First-principles data

| compound | symmetry | method | result |
|---|---|---|---|
| Al2AsP | P3m1 | LDA+SOC | cell volume V (4 atoms) 84.55 Å³ |
| CsCl-type CoGa | - | r²SCAN | volume of the conventional unit cell 23.00 Å³; number of atoms in the cell 2; volume per atom 11.50 Å³ |
| Sr2PtZn3Ga4 | No. 115 | MS-B86bl | volume of the conventional unit cell 203.9 Å³; number of atoms in the cell 10 |
| Mg2LaBiO6 | R-3 | HSE06 | volume of the unit cell (hexagonal axes, Z = 3) 408.3 Å³ |
| NaHoF4 (sodium holmium fluoride) | No. 125 | r²SCAN+rVV10 | volume of the unit cell (Z = 2) 152.4 Å³ |
| Ce2Zn | No. 15 | r²SCAN | cell volume V (12 atoms) 293.2 Å³ |
| Ti4NbCo5 | No. 123 | PET-OMat-S (machine-learned potential) | unit cell volume 134.0 Å³; number of atoms in the cell 10 |
| C15H13Cl4N3Zn | Imm2 | r²SCAN+rVV10 | unit cell volume (72 atoms) 869.0 Å³ |
| Ti2ScN | P63/mmc | PBEsol | conventional cell volume 117.1 Å³; number of formula units Z 2; volume per atom 14.63 Å³ |
| Tb2PdO4 | No. 14 | r²SCAN | cell volume V 185.6 Å³; number of atoms in the cell 14 |
| MoTaW2 | P4/mmm | PBE | cell volume 65.90 Å³; number of atoms in the cell 4 |
| CsRbPo2O5 | No. 38 | r²SCAN | cell volume V (18 atoms) 370.1 Å³ |
| scheelite calcium tungstate | - | vdW-DF-cx | volume of the unit cell 308.7 Å³; number of formula units Z 4 |
| ZnCu5 | No. 123 | HSE06 | unit-cell volume (6 atoms) 74.06 Å³; volume per atom 12.34 Å³ |
| Fe(NO3)2 | C2/c | r²SCAN+U+rVV10 | unit cell volume (Z = 4) 412.2 Å³; volume per atom 11.45 Å³ |
| Ga2Al3Sb5 | No. 8 | r²SCAN | unit cell volume 584.5 Å³; number of formula units Z 2 |
| Zn3ScInSe6 | No. 146 | SevenNet-0 (machine-learned potential) | cell volume (hexagonal axes) 880.5 Å³; number of atoms in the cell 33 |
| Pb4CdSeTe4 | No. 160 | PBE | volume of the conventional unit cell (hexagonal axes, Z = 3) 987.6 Å³; volume per atom 32.92 Å³ |
| CaMg2Cl6 | No. 148 | r²SCAN+rVV10 | conventional cell volume (hexagonal axes) 644.2 Å³; number of atoms in the cell 27 |
| Nb5PdAu4 | P4/mmm | r²SCAN | unit cell volume 171.0 Å³; number of atoms in the cell 10 |
| anti-CdI2-type ditungsten carbide | - | PBEsol | unit cell volume (Z = 1) 37.13 Å³ |
| ScHf3N5 | No. 8 | r²SCAN | conventional cell volume (18 atoms) 230.6 Å³; volume per atom 12.81 Å³ |
| Ca2CrN2 | No. 12 | r²SCAN | unit cell volume (20 atoms) 311.0 Å³; volume per atom 15.55 Å³ |
| HfZr2TiN2 | No. 38 | PBEsol | unit-cell volume 175.8 Å³; number of atoms in the cell 12 |